DFT results

* monoclinic Ba4EuPt3O12 (space group C2/m, #12), 151Eu Mössbauer spectroscopy: r2SCAN meta-GGA isomer shift against EuF3 (Eu) 3.2 mm/s